CdSiP2 (I-42d, tetragonal), +0.5% uniaxial strain along [100] / PET-OMAD-S (machine-learned potential) / min. optical phonon freq. at Γ (imag. as negative): 62.65 cm-1